formula, space group, case, method, remark, result
CmTa2O7, "C2/m, monoclinic", -, r²SCAN, -, n(O 2p) per atom summed over filled states 4.8; occupied O 2p band center relative to the Fermi level -2.73 eV
BaZn2(PO4)2, "P21/c, monoclinic", V_{Ba} defect, r²SCAN with HSE06 band edges, further charges may be stable, emission FWHM at 300 K for electron capture in charge state -1 0.79 eV
Ca2Ni4InAs3, "P-4m2, tetragonal", -, r²SCAN, -, magnitude of C_Q(In) 276 MHz; highest NQR transition frequency for In 46.0 MHz
Ag2Pb2NpO6, C2/m, -, HSE06, -, calculated E_g^dir 3.16 eV
amorphous In42Zn35Ga23 oxide, -, -, r²SCAN+rVV10, a learned potential made the glass; this method failed its lab check; its conductivities tend to be low, "thermal conductivity (Allen-Feldman, 300 K) 0.779 W/m-K; thermal diffusivity (300 K) 0.298 mm²/s"
TmAu(100) [Pm-3m]/SiS2(010) [Ibam], -, -, r²SCAN+rVV10 with HSE06 band edges, this method failed a lab check: a barrier's change between two metals on one substrate; 4f levels left out, E_c − E_F at the interface 1.63 eV; E_F − E_v at the interface 2.25 eV
KPdZrF7, "Pnna, orthorhombic", -, r²SCAN, -, Bader volume averaged over K sites 19.6 Å³; Bader volume averaged over Pd sites 14.9 Å³; Bader volume averaged over Zr sites 9.6 Å³; Bader volume averaged over F sites 14.3 Å³
Ti2AlC(0001) [P63/mmc] on PrH2(111) [Fm-3m], -, -, r²SCAN+rVV10, -, ideal work of separation 2.55 J m-2; shortest interfacial contact distance 2.02 Å; junction contact potential 1.88 eV
Cr3Pt4Cu, P4/mmm, -, SevenNet-l3i5 (machine-learned potential), not the ground state, lowest ω_opt(Γ) (< 0 if imaginary) 48.72 cm^-1
Fr2CeAgCl6, Fm-3m, -, r²SCAN+U, -, electron band mass 16.00 m0
MgMnP2O7, "P-1, triclinic", -, r²SCAN+U shifted to the HSE06 gap, -, "E_onset (direct absorption, α = 1/μm) 6.00 eV; calculated absorption edge offset above E_g 0.75 eV; E_onset (direct absorption, α = 10/μm) 7.85 eV; direct-transition absorption coefficient α(589 nm) 0.00 per μm; photovoltaic efficiency limit of a 0.5 μm film from direct optical transitions 0.0 %"
ScAu3, "Pmmn, orthorhombic", -, LDA, -, electronic density of states near the Fermi level (within about 0.2 eV) 0.413 states/eV per atom
Ca2LaCu9, "R-3m, rhombohedral", -, r²SCAN, -, V_zz at the Ca nucleus -0.24 ×10²¹ V/m²; quadrupole asymmetry parameter for calcium 0.00; magnitude of C_Q(Ca) 0.241 MHz; highest NQR transition frequency for Ca 0.052 MHz; V_zz at the La nucleus 12.4 ×10²¹ V/m²; quadrupole asymmetry parameter for lanthanum 0.00
Ca2Ir2ZnSn3, "Cm, monoclinic", -, r²SCAN, -, n(Ir 5d) per atom summed over filled states 8.4; occupied Ir 5d band center relative to the Fermi level -2.51 eV; n(Zn 3d) per atom summed over filled states 10; occupied Zn 3d band center relative to the Fermi level -7.11 eV; n(Sn 5s) per atom summed over filled states 1.5; occupied Sn 5s band center relative to the Fermi level -7.74 eV
Sc3Zr3In2, "Pmmm, orthorhombic", -, r²SCAN, -, elastic stiffness constant C11 117 GPa; elastic stiffness constant C12 56.7 GPa; elastic stiffness constant C13 57.6 GPa; elastic stiffness constant C22 115 GPa; elastic stiffness constant C23 59.9 GPa; elastic stiffness constant C33 121 GPa
C10H10ClNO, "P21, monoclinic", -, r²SCAN+rVV10, -, elastic stiffness constant C11 14.8 GPa; elastic stiffness constant C12 10.9 GPa; elastic stiffness constant C13 15.0 GPa; elastic stiffness constant C22 19.1 GPa; elastic stiffness constant C23 11.4 GPa; elastic stiffness constant C33 18.1 GPa
Ti2CrCo, P4/mmm, "(110) surface, 6.3 Å film", PBEsol+DMFT, -, maximum PM-phase persistent d-shell moment 3.000 μB; largest equal-time local magnetic moment of any d shell 3.374 μB
Ag2Ni2PtO6, "C2/m, monoclinic", -, r²SCAN+U, -, shortest Ni–O bond length 1.98 Å; shortest Pt–O bond length 2.01 Å; shortest Ag–O bond length 2.25 Å
double perovskite Ca3TeO6, -, -, "derived from HSE06, and from the study of self-trapping (r²SCAN+rVV10, with the carrier's self-interaction removed), with any spin-orbit correction", -, "calculated energy gap, corrected for any spin-orbit coupling, minus the depth of the self-trapped electron state below the CBM 3.02 eV"
LiRh2Be2, "P4/mbm, tetragonal", -, r²SCAN, -, unscreened intraband plasma energy 4.63 eV; smallest eigenvalue of the unscreened plasma frequency tensor 4.35 eV; energy of the lowest-lying plasmon 16.27 eV; plasmonic quality factor −ε_1/ε_2 at 633 nm 0.02; solar absorptance at zero transmittance 44 %; visible light transmittance of a 10 nm film 31 %
HfSiS(001) [P4/nmm]/Ge(100) [Fd-3m], -, -, r²SCAN+rVV10 with HSE06 band edges, this method failed a lab check: a barrier's change between two metals on one substrate, E_c − E_F at the interface 0.62 eV; E_F − E_v at the interface 0.05 eV
jarlite-type Na2Sr7Al6F34, -, -, HSE06, -, calculated bandgap energy 9.53 eV
AgAu6Zn6, P6/mmm, -, r²SCAN, -, unscreened intraband plasma energy 6.71 eV; smallest eigenvalue of the unscreened plasma frequency tensor 6.36 eV; plasmonic quality factor −ε_1/ε_2 at 633 nm 1.1; solar absorptance at zero transmittance 23 %; visible light transmittance of a 10 nm film 24 %; energy width ΔE of the hyperbolic window 0.00 eV
Ta5VCN5, "P3m1, trigonal", -, TASK, -, electronic density of states near the Fermi level (within about 0.4 eV) 0.267 states/eV per atom